{"formula": "TlHoS₂", "sg": "R3̄m, No. 166", "case": "conduction electrons", "xc": "hybrid DFT (HSE06)", "Seebeck coefficient at 300 K (doping 1e+18 per cm³) [μV/K]": -585, "Seebeck coefficient at 300 K (doping 1e+19 per cm³) [μV/K]": -387, "Seebeck coefficient at 300 K (doping 1e+20 per cm³) [μV/K]": -196, "Seebeck coefficient at 300 K (doping 1e+21 per cm³) [μV/K]": -53}
{"formula": "Hf on ZnO(10-10)", "xc": "r2SCAN with HSE06 band edges", "remark": "this method failed its lab check", "electron barrier [eV]": -0.11, "hole barrier [eV]": 2.61}
{"formula": "Ba₂AuAs", "sg": "R3̄m, No. 166", "xc": "vdW-DF3-opt1", "remark": "doubtful: it includes the strain energy of another functional's geometry", "formation energy [eV per atom]": -0.95}
{"formula": "Mg2GeSiN4", "sg": "I-42m", "xc": "DFT (r2SCAN)", "bulk modulus [GPa]": 182}
{"formula": "Ni₃Si deposited on 3C-SiC(001)", "xc": "DFT (r2SCAN)", "interface energy [J/m²]": 1.83}
{"formula": "(103) BaRh₂P₂ surface", "sg": "I4/mmm, No. 139", "case": "Rh-terminated, with P beneath", "xc": "DFT (r2SCAN)", "surface energy [J/m²]": 0.80}
{"formula": "V₃Al₇", "sg": "C2/m, No. 12", "xc": "DFT (r2SCAN)", "electrons per atom (filled shells, V 3d)": 4.1, "band centre from the Fermi level (filled shells, V 3d) [eV]": -1.74, "electrons per atom (filled shells, Al 3p)": 2.2, "band centre from the Fermi level (filled shells, Al 3p) [eV]": -4.15}
{"formula": "CaSn2Se3", "sg": "P-3m1", "xc": "DFT (PBEsol)", "hole mass (harmonic mean over directions) [m_e]": 0.142}
{"formula": "Ta₅Nb", "sg": "Cmmm, No. 65", "xc": "DFT (r2SCAN)", "interband ε2 (3 eV)": 16, "interband ε2 (5 eV)": 17}
{"formula": "MnPS₃ bilayer", "xc": "r2SCAN+rVV10", "normal stiffness [GPa/nm]": 52.6, "shear stiffness [GPa/nm]": 11.8, "gap between the layers' outermost nuclei [Å]": 3.264}
{"formula": "Ba₃HfTa₄O₁₅", "sg": "Pc, No. 7", "xc": "DFT (r2SCAN)", "mean electron effective mass [electron masses]": 1.10}
{"formula": "NdCrS3", "sg": "Pnma", "case": "at 300 K", "xc": "DFT (r2SCAN)", "median speed (heat carriers along the best direction) [km/s]": 2.0, "median lifetime (heat carriers along the best direction) [ps]": 7.0}
{"formula": "amorphous Hf₀.₇₁Al₀.₁₉Zr₀.₁O₁.₉₁", "xc": "r2SCAN+rVV10", "remark": "a learned potential made the glass", "density [g/cm³]": 8.08}
{"formula": "CaAgSF", "sg": "P4/nmm", "xc": "DFT (r2SCAN)", "electron density of states mass [m_e]": 0.40, "effective density of conduction states at 300 K [per cm³]": 6.4e+18, "distance to the next conduction band [eV]": 2.26, "hole mass [m_e]": 1.3, "hole density of states mass [m_e]": 5.0, "effective density of valence states at 300 K [per cm³]": 2.8e+20}
{"formula": "BiInSe₂", "sg": "R3m, No. 160", "xc": "r2SCAN + spin-orbit coupling", "remark": "The undoped crystal's own electrons and holes change the coefficient by 10 μV/K or more up to 10¹⁸ per cm³ at 300 K, up to 10¹⁹ at 600 K and up to 10²⁰ at 900 K, and the second set's often at heavier doping and lower temperature too. Those values hang on the gap, and on giving electrons and holes the same relaxation time. r2SCAN usually makes a gap too narrow. HSE06 gives these bands a gap of 0.20 eV", "undoped Seebeck coefficient (300 K) [μV/K]": 5, "undoped Seebeck coefficient (600 K) [μV/K]": 28, "undoped Seebeck coefficient (900 K) [μV/K]": 32}
{"formula": "BaMg6Ge2", "sg": "P4/mmm", "xc": "DFT (r2SCAN)", "colour CIELAB (L*)": 85, "colour CIELAB (a*)": 1, "colour CIELAB (b*)": -2, "colour CIELAB (C*)": 2}
{"formula": "trigonal Ge₂As₂Te₅(0001)/hexagonal WS₂(0001)", "xc": "r2SCAN+rVV10 with HSE06 band edges", "valence offset (film less substrate) [eV]": 0.48, "conduction offset (film less substrate) [eV]": -0.57}
{"formula": "Zr₄Al₁₁Ge", "sg": "Pmmm, No. 47", "xc": "DFT (r2SCAN)", "elastic constant (C44) [GPa]": 84.2, "elastic constant (C55) [GPa]": 84.2, "elastic constant (C66) [GPa]": 102}
{"formula": "Sc₂ZrGa₂", "sg": "P4/mbm, No. 127", "xc": "DFT (r2SCAN)", "nearest neighbours (Ga–Ga) [Å]": 2.65, "nearest neighbours (Sc–Ga) [Å]": 2.78, "nearest neighbours (Zr–Ga) [Å]": 2.99}
{"formula": "BaCu₂SnSeS₃", "sg": "P1, No. 1", "case": "conduction electrons", "xc": "HSE06 + spin-orbit coupling", "Seebeck coefficient at 900 K (doping 1e+18 per cm³) [μV/K]": -516, "Seebeck coefficient at 900 K (doping 1e+19 per cm³) [μV/K]": -322, "Seebeck coefficient at 900 K (doping 1e+20 per cm³) [μV/K]": -156, "Seebeck coefficient at 900 K (doping 1e+21 per cm³) [μV/K]": -64}
{"formula": "NaAg₃HfTe₄", "sg": "P4̄3m, No. 215", "case": "under uniaxial strain of +2.4% in the [001] direction", "xc": "DFT (LDA)", "hole mass (harmonic mean over directions) [m_e]": 0.528}
{"formula": "BaAl4Sb2O12", "sg": "I4/m", "case": "at 300 K", "xc": "DFT (r2SCAN)", "lattice thermal conductivity [W/(m K)]": 8.3, "isotopically pure lattice thermal conductivity [W/(m K)]": 8.4, "lattice thermal conductivity in 100 nm grains [W/(m K)]": 5.1, "lattice thermal diffusivity [mm²/s]": 3.3, "isochoric heat capacity [MJ/(m³ K)]": 2.53, "heat capacity weighted anharmonic linewidth percent of frequency": 0.91}
{"formula": "C₂₄H₂₈LiN₈PrS₄", "sg": "I4̄, No. 82", "xc": "r2SCAN+rVV10", "density [g/cm³]": 1.62}
{"formula": "CaZnGe2O6", "sg": "C2/c", "xc": "r2SCAN shifted to the HSE06 gap", "refractive index at 589 nm (at 9° from a)": 1.74, "refractive index at 589 nm (along b)": 1.75, "refractive index at 589 nm (nearly perpendicular to the ab plane)": 1.78}
{"formula": "tricopper arsenide", "sg": "Pm3̄m, No. 221", "xc": "SevenNet-l3i5 (machine-learned potential)", "lowest optical phonon at the zone centre (negative if imaginary) [cm⁻¹]": -131.9}
{"formula": "ScO", "sg": "Pmmn", "case": "(021) surface", "xc": "DFT (PBEsol)", "surface energy [J/m²]": 1.18}
{"formula": "NbBSe", "sg": "R-3m", "xc": "r2SCAN+rVV10", "elastic constant (C11) [GPa]": 284, "elastic constant (C12) [GPa]": 59.9, "elastic constant (C13) [GPa]": 18.7, "elastic constant (C33) [GPa]": 76.8, "elastic constant (C44) [GPa]": 19.8, "elastic constant (C14) [GPa]": 1.2}
{"formula": "Ra₂VF₆", "sg": "P2₁/c, No. 14", "xc": "r2SCAN+U", "mean spins with what they induce (V) [μB]": 3}
{"formula": "Am₄OBr₆", "sg": "P6₃mc, No. 186", "xc": "r2SCAN+rVV10", "rms displacement along one axis at 298 K (Am) [Å]": 0.125, "rms displacement along one axis at 298 K (O) [Å]": 0.112, "rms displacement along one axis at 298 K (Br) [Å]": 0.133}
{"formula": "Ba3P4", "sg": "Fdd2", "xc": "r2SCAN+rVV10 and r2SCAN", "largest longitudinal e [C/m²]": 0.17, "largest longitudinal d [pC/N]": 1.8, "largest shear d [pC/N]": 2.5, "size of hydrostatic d [pC/N]": 3.0, "largest longitudinal g [mV m/N]": 15.3, "largest thickness coupling k2 [%]": 0.3}
{"formula": "NaIrS2", "sg": "P63/mmc", "xc": "DFT (PBEsol)", "lowest optical phonon at the zone centre (negative if imaginary) [cm⁻¹]": 22.19}
{"formula": "TmB2C2", "sg": "P4/mbm", "xc": "DFT (r2SCAN)", "plasma frequency [eV]": 5.27, "rms Fermi velocity [×10⁵ m/s]": 7.88, "resistivity times mean free path [×10⁻¹⁶ Ω m²]": 15.2, "lowest plasma frequency [eV]": 5.11, "highest plasma frequency [eV]": 5.36, "resistivity times mean free path along best axis [×10⁻¹⁶ Ω m²]": 14.6}